First-principles data

La2Mg17 (P63/mmc) by r2SCAN → compression modulus 40 GPa